1. NbAl2 (P6422): PBEsol+DMFT maximum long-time d-shell magnetic moment in the paramagnetic phase 0.183 Bohr magnetons, largest instantaneous d-electron local moment 1.792 Bohr magnetons, quasiparticle mass renormalisation 1.120
2. Ru₃Si₂B₂ (Cmmm, no. 65): PBEsol+DMFT maximum long-time d-shell magnetic moment in the paramagnetic phase 0.084 Bohr magnetons, largest instantaneous d-electron local moment 1.490 Bohr magnetons, quasiparticle mass renormalisation 1.109
3. Ge₂MnSe₄ (R3̄m, no. 166), at 3 gigapascals: PBEsol+DMFT maximum long-time d-shell magnetic moment in the paramagnetic phase 3.835 Bohr magnetons, largest instantaneous d-electron local moment 3.968 Bohr magnetons
4. MgCdCoAs₂O₈ (P1, no. 1), ε_biax = +1.6% in the (001) plane, all other strains zero: PBEsol+DMFT maximum long-time d-shell magnetic moment in the paramagnetic phase 2.896 Bohr magnetons, largest instantaneous d-electron local moment 2.917 Bohr magnetons
5. Fe4Pd4Ni (I4/mmm), (100) surface, 8.0 Å film: PBEsol+DMFT maximum long-time d-shell magnetic moment in the paramagnetic phase 2.738 Bohr magnetons, largest instantaneous d-electron local moment 2.909 Bohr magnetons
6. FeO (I4/mmm, no. 139): PBEsol+DMFT (remark: not the ground state) maximum long-time d-shell magnetic moment in the paramagnetic phase 3.841 Bohr magnetons, largest instantaneous d-electron local moment 3.861 Bohr magnetons
7. corundum-type V2O3 (R-3c), +1.12% shear strain between [0001] and [11-20]: PBEsol+DMFT maximum long-time d-shell magnetic moment in the paramagnetic phase 1.644 Bohr magnetons, largest instantaneous d-electron local moment 2.072 Bohr magnetons, quasiparticle mass renormalisation 4.942
8. LaPdCuGa (R3m, no. 160), (112̄0) facet, 4.3 Å thick film: PBEsol+DMFT maximum long-time d-shell magnetic moment in the paramagnetic phase 0.015 Bohr magnetons, largest instantaneous d-electron local moment 0.694 Bohr magnetons, quasiparticle mass renormalisation 1.004
9. MnAsSe2S2 (P-1): PBEsol+DMFT maximum long-time d-shell magnetic moment in the paramagnetic phase 2.684 Bohr magnetons, largest instantaneous d-electron local moment 3.023 Bohr magnetons
10. α-Co (P6₃/mmc, no. 194): PBEsol+DMFT maximum long-time d-shell magnetic moment in the paramagnetic phase 0.640 Bohr magnetons, largest instantaneous d-electron local moment 1.583 Bohr magnetons
11. Ag4Co (Ibam), +0.75% uniaxial strain along [100]: PBEsol+DMFT maximum long-time d-shell magnetic moment in the paramagnetic phase 1.406 Bohr magnetons, largest instantaneous d-electron local moment 1.742 Bohr magnetons, quasiparticle mass renormalisation 5.060
12. RhAgCu₅Al (Pmm2, no. 25), shear strain of +3.38% between the [010] and [001] directions: PBEsol+DMFT maximum long-time d-shell magnetic moment in the paramagnetic phase 0.098 Bohr magnetons, largest instantaneous d-electron local moment 1.117 Bohr magnetons, quasiparticle mass renormalisation 1.087
13. Fe₂Pd₃Pt₃ (Fmmm, no. 69): PBEsol+DMFT maximum long-time d-shell magnetic moment in the paramagnetic phase 2.958 Bohr magnetons, largest instantaneous d-electron local moment 3.083 Bohr magnetons
14. W₃TiSe₄Te₄ (Pmm2, no. 25): PBEsol+DMFT maximum long-time d-shell magnetic moment in the paramagnetic phase 0.117 Bohr magnetons, largest instantaneous d-electron local moment 1.535 Bohr magnetons, quasiparticle mass renormalisation 1.038
15. Hf₂Ti₂Mn₃Ir (Pmmm, no. 47), ε_biax = +0.8% in the (100) plane: PBEsol+DMFT maximum long-time d-shell magnetic moment in the paramagnetic phase 0.502 Bohr magnetons, largest instantaneous d-electron local moment 1.955 Bohr magnetons, quasiparticle mass renormalisation 1.429
16. Fe3Al4 (C2/m): PBEsol+DMFT maximum long-time d-shell magnetic moment in the paramagnetic phase 1.461 Bohr magnetons, largest instantaneous d-electron local moment 2.101 Bohr magnetons